Computed values

- hexagonal Y3LaSe4 (P6_3/mmc, no. 194): r²SCAN+rVV10 volume-normalised absorption cross-section of a small spherical particle in water over 400–700 nm 45 μm²/μm³, volume-normalised absorption cross-section of a small spherical particle in water over 700–1350 nm 7.2 μm²/μm³
- tetragonal Zn4Au3Rh (P4/mmm, no. 123): r²SCAN volume-normalised absorption cross-section of a small spherical particle in water over 400–700 nm 22 μm²/μm³, volume-normalised absorption cross-section of a small spherical particle in water over 700–1350 nm 2.5 μm²/μm³
- monoclinic Ni3LaAs2 (C2/m, no. 12): r²SCAN volume-normalised absorption cross-section of a small spherical particle in water over 400–700 nm 19 μm²/μm³, volume-normalised absorption cross-section of a small spherical particle in water over 700–1350 nm 7.2 μm²/μm³
- hexagonal AlPt2Mg4Ge (P-6m2, no. 187): r²SCAN volume-normalised absorption cross-section of a small spherical particle in water over 400–700 nm 16 μm²/μm³, volume-normalised absorption cross-section of a small spherical particle in water over 700–1350 nm 4.9 μm²/μm³
- tetragonal AgRh3Zr8 (P4/mmm, no. 123): r²SCAN volume-normalised absorption cross-section of a small spherical particle in water over 400–700 nm 13 μm²/μm³, volume-normalised absorption cross-section of a small spherical particle in water over 700–1350 nm 4.5 μm²/μm³
- orthorhombic In5Ni4La2 (Fmmm, no. 69): r²SCAN volume-normalised absorption cross-section of a small spherical particle in water over 400–700 nm 17 μm²/μm³, volume-normalised absorption cross-section of a small spherical particle in water over 700–1350 nm 6.0 μm²/μm³
- monoclinic Zn2Ir3Ti2 (C2/m, no. 12): r²SCAN volume-normalised absorption cross-section of a small spherical particle in water over 400–700 nm 8.4 μm²/μm³, volume-normalised absorption cross-section of a small spherical particle in water over 700–1350 nm 3.9 μm²/μm³
- tetragonal Ga5AgRh4 (P4/mmm, no. 123): r²SCAN volume-normalised absorption cross-section of a small spherical particle in water over 400–700 nm 18 μm²/μm³, volume-normalised absorption cross-section of a small spherical particle in water over 700–1350 nm 4.6 μm²/μm³
- Ca3Zn8Al3 (Immm): r²SCAN volume-normalised absorption cross-section of a small spherical particle in water over 400–700 nm 13 μm²/μm³, volume-normalised absorption cross-section of a small spherical particle in water over 700–1350 nm 3.5 μm²/μm³
- tetragonal MgSc2YN (P4/mmm, no. 123): r²SCAN volume-normalised absorption cross-section of a small spherical particle in water over 400–700 nm 18 μm²/μm³, volume-normalised absorption cross-section of a small spherical particle in water over 700–1350 nm 6.1 μm²/μm³
- orthorhombic AuNb2Ta (Cmmm, no. 65): r²SCAN volume-normalised absorption cross-section of a small spherical particle in water over 400–700 nm 14 μm²/μm³, volume-normalised absorption cross-section of a small spherical particle in water over 700–1350 nm 3.4 μm²/μm³
- YMg5Pd6 (P2/m): r²SCAN volume-normalised absorption cross-section of a small spherical particle in water over 400–700 nm 29 μm²/μm³, volume-normalised absorption cross-section of a small spherical particle in water over 700–1350 nm 4.2 μm²/μm³
- tetragonal Ag2CaGe2 (I4/mmm, no. 139): r²SCAN volume-normalised absorption cross-section of a small spherical particle in water over 400–700 nm 16 μm²/μm³, volume-normalised absorption cross-section of a small spherical particle in water over 700–1350 nm 12 μm²/μm³
- tetragonal Pd5LaCaAs2 (P4/mmm, no. 123): r²SCAN volume-normalised absorption cross-section of a small spherical particle in water over 400–700 nm 21 μm²/μm³, volume-normalised absorption cross-section of a small spherical particle in water over 700–1350 nm 5.5 μm²/μm³
- monoclinic Al2Y3Ge4 (C2/m, no. 12): r²SCAN volume-normalised absorption cross-section of a small spherical particle in water over 400–700 nm 11 μm²/μm³, volume-normalised absorption cross-section of a small spherical particle in water over 700–1350 nm 4.5 μm²/μm³
- tetragonal RhCrHf2 (P4/mmm, no. 123): r²SCAN volume-normalised absorption cross-section of a small spherical particle in water over 400–700 nm 14 μm²/μm³, volume-normalised absorption cross-section of a small spherical particle in water over 700–1350 nm 5.1 μm²/μm³
- rhombohedral Hf8C4N (R-3m, no. 166): r²SCAN volume-normalised absorption cross-section of a small spherical particle in water over 400–700 nm 18 μm²/μm³, volume-normalised absorption cross-section of a small spherical particle in water over 700–1350 nm 7.5 μm²/μm³
- tetragonal In5PtSc (P4/mmm, no. 123): r²SCAN volume-normalised absorption cross-section of a small spherical particle in water over 400–700 nm 13 μm²/μm³, volume-normalised absorption cross-section of a small spherical particle in water over 700–1350 nm 4.6 μm²/μm³
- monoclinic TaTi3N (C2/m, no. 12): r²SCAN volume-normalised absorption cross-section of a small spherical particle in water over 400–700 nm 15 μm²/μm³, volume-normalised absorption cross-section of a small spherical particle in water over 700–1350 nm 4.6 μm²/μm³
- monoclinic Ag4Mg7La3 (C2/m, no. 12): r²SCAN volume-normalised absorption cross-section of a small spherical particle in water over 400–700 nm 28 μm²/μm³, volume-normalised absorption cross-section of a small spherical particle in water over 700–1350 nm 4.4 μm²/μm³
- orthorhombic MnW2VB4 (Pmm2, no. 25): r²SCAN volume-normalised absorption cross-section of a small spherical particle in water over 400–700 nm 14 μm²/μm³, volume-normalised absorption cross-section of a small spherical particle in water over 700–1350 nm 4.4 μm²/μm³
- tetragonal GaTi2ZrC (P4/mmm, no. 123): r²SCAN volume-normalised absorption cross-section of a small spherical particle in water over 400–700 nm 9.8 μm²/μm³, volume-normalised absorption cross-section of a small spherical particle in water over 700–1350 nm 4.8 μm²/μm³
- tetragonal InFeBa2O6 (P4/mmm, no. 123): r²SCAN+U volume-normalised absorption cross-section of a small spherical particle in water over 400–700 nm 18 μm²/μm³, volume-normalised absorption cross-section of a small spherical particle in water over 700–1350 nm 18 μm²/μm³
- orthorhombic Ga6IrRh5 (Immm, no. 71): r²SCAN volume-normalised absorption cross-section of a small spherical particle in water over 400–700 nm 15 μm²/μm³, volume-normalised absorption cross-section of a small spherical particle in water over 700–1350 nm 7.5 μm²/μm³
- YSc2RhPd2Sn3 (Amm2): r²SCAN volume-normalised absorption cross-section of a small spherical particle in water over 400–700 nm 12 μm²/μm³, volume-normalised absorption cross-section of a small spherical particle in water over 700–1350 nm 3.6 μm²/μm³
- monoclinic SnIn2CaTe4 (P2/m, no. 10): r²SCAN+rVV10 volume-normalised absorption cross-section of a small spherical particle in water over 400–700 nm 13 μm²/μm³, volume-normalised absorption cross-section of a small spherical particle in water over 700–1350 nm 6.4 μm²/μm³
- orthorhombic NiBaSi (Cmce, no. 64): r²SCAN volume-normalised absorption cross-section of a small spherical particle in water over 400–700 nm 24 μm²/μm³, volume-normalised absorption cross-section of a small spherical particle in water over 700–1350 nm 5.7 μm²/μm³
- monoclinic Pd7Mg3As4 (C2/m, no. 12): r²SCAN volume-normalised absorption cross-section of a small spherical particle in water over 400–700 nm 19 μm²/μm³, volume-normalised absorption cross-section of a small spherical particle in water over 700–1350 nm 5.8 μm²/μm³
- orthorhombic GaRh5Sc2 (Pbam, no. 55): r²SCAN volume-normalised absorption cross-section of a small spherical particle in water over 400–700 nm 11 μm²/μm³, volume-normalised absorption cross-section of a small spherical particle in water over 700–1350 nm 5.9 μm²/μm³
- Ta4V2Si5 (Ibam): r²SCAN volume-normalised absorption cross-section of a small spherical particle in water over 400–700 nm 13 μm²/μm³, volume-normalised absorption cross-section of a small spherical particle in water over 700–1350 nm 5.2 μm²/μm³
- monoclinic Sn2Cu2Sr (C2/m, no. 12): r²SCAN volume-normalised absorption cross-section of a small spherical particle in water over 400–700 nm 16 μm²/μm³, volume-normalised absorption cross-section of a small spherical particle in water over 700–1350 nm 8.2 μm²/μm³
- tetragonal Y4BSeS2 (I-4m2, no. 119): r²SCAN volume-normalised absorption cross-section of a small spherical particle in water over 400–700 nm 22 μm²/μm³, volume-normalised absorption cross-section of a small spherical particle in water over 700–1350 nm 11 μm²/μm³